Hg7S4Se3 (#160) was studied in DFT-r2SCAN, where its unit cell volume (hexagonal axes) equals 1156 Å³, its number of formula units Z equals 3 and its volume per atom equals 27.52 Å³.
Within DFT-PBE, lithium rhenate(VII) (#8) is found to have a volume of the conventional unit cell (36 atoms) of 996.5 Å³.
NpTlSe2F (#11) was studied in r2SCAN+rVV10, where its unit cell volume (10 atoms) equals 278.6 Å³.
Nb2MgN4 (#6) was studied in DFT-r2SCAN, where its unit cell volume (7 atoms) equals 85.19 Å³.
Within DFT-r2SCAN, AgB4O6F (C2) is found to have a unit cell volume (Z = 4) of 553.9 Å³.
Within r2SCAN+rVV10, LaInS2 (P63/mmc) is found to have a conventional cell volume of 228.3 Å³, a number of formula units Z of 2 and a volume per atom of 28.54 Å³.
Within DFT (LDA), Co2IrSi3 (#123) is found to have a volume of the conventional unit cell (Z = 1) of 66.33 Å³.
SnGe3Pb6 (#119) was studied in r2SCAN+rVV10+SOC, where its unit-cell volume equals 690.9 Å³, its number of formula units Z equals 2 and its volume per atom equals 34.55 Å³.
AlBP2 (#115) was studied in DFT-r2SCAN, where its volume of the unit cell (4 atoms) equals 63.35 Å³ and its volume per atom equals 15.84 Å³.
Within DFT-r2SCAN, PtNiMg2 (#139) is found to have a cell volume of 116.9 Å³ and a number of formula units Z of 2.
Pb2FeNbO6 (P4/mmm) was studied in mBEEF, where its cell volume V (Z = 1) equals 129.0 Å³.
PdNi4CoFe4Mn2 (#25) was studied in DFT-PBEsol, where its conventional cell volume equals 133.8 Å³ and its number of formula units Z equals 1.
Within DFT-HSE06, Fe4AsP3Te4 (#1) is found to have a unit cell volume of 199.2 Å³ and a number of formula units Z of 1.
C17H12N2O4 (P-1) was studied in r2SCAN+rVV10, where its conventional cell volume (Z = 2) equals 685.3 Å³.
Within RPBE, ScIn3N4 (#160) is found to have a cell volume (hexagonal axes, 24 atoms) of 391.4 Å³.
AgZn2InS4 (P-3m1) was studied in r2SCAN+rVV10, where its cell volume V equals 326.2 Å³, its number of atoms in the cell equals 16 and its volume per atom equals 20.39 Å³.
Within GFN1-xTB (tight binding), AlGa3P4 (#160) is found to have a unit cell volume (hexagonal axes) of 532.9 Å³, a number of formula units Z of 3 and a volume per atom of 22.20 Å³.
PtZrGe (#62) was studied in DFT-r2SCAN, where its unit cell volume (12 atoms) equals 205.5 Å³.
Within DFT-r2SCAN, PtSr2Ge (#11) is found to have a conventional cell volume of 228.1 Å³ and a number of formula units Z of 2.
Zn5S2Se3 (Imm2) was studied in DFT-r2SCAN, where its unit cell volume equals 428.2 Å³ and its number of atoms in the cell equals 20.
VK3Se4 (#217) was studied in DFT-r2SCAN, where its volume of the unit cell equals 500.4 Å³, its number of formula units Z equals 2 and its volume per atom equals 31.27 Å³.
Within PET-OMAD-S (machine-learned potential), Cu4Hf3Ge2 (#189) is found to have a cell volume V (9 atoms) of 136.4 Å³.
Rb2Se2S (#36) was studied in r2SCAN+rVV10, where its unit-cell volume equals 649.6 Å³ and its number of formula units Z equals 4.
Within DFT-r2SCAN, WMgN2 (#194) is found to have a unit cell volume of 77.45 Å³ and a number of formula units Z of 2.
Within BLYP+U, HoSb2O4Cl (#123) is found to have a volume of the conventional unit cell (Z = 1) of 136.5 Å³.
InBi3Se6 (#160) was studied in r2SCAN+D3(BJ)+SOC, where its cell volume V (hexagonal axes) equals 838.3 Å³ and its number of formula units Z equals 3.
Bi3TeSe3 (#11) was studied in DFT-r2SCAN, where its cell volume equals 461.6 Å³ and its number of formula units Z equals 2.
Within DFT-PBE, ScBi2FeO6 (R3) is found to have a unit cell volume (hexagonal axes, Z = 3) of 407.3 Å³.
elemental magnesium (#225) was studied in MEAM (force field), where its cell volume V (4 atoms) equals 92.79 Å³.
Within DFT-PBEsol, Zn4S3O (Pm-3m) is found to have a volume of the conventional unit cell (8 atoms) of 114.7 Å³ and a volume per atom of 14.34 Å³.
Al2ZnCoY (#107) was studied in DFT-PBEsol, where its unit cell volume equals 168.9 Å³ and its number of formula units Z equals 2.
InCsCl2 (#63) was studied in DFT-PBEsol, where its unit cell volume equals 545.8 Å³, its number of atoms in the cell equals 16 and its volume per atom equals 34.11 Å³.